crystal & symmetry & functional & net moment [μB per formula unit] \\
\hline
SrAuAl6 & P4/mmm, No. 123 & OFR2 & 0.00 \\
K2Mn3(AsO4)3 & C2/c & r2SCAN+U & 9.0 \\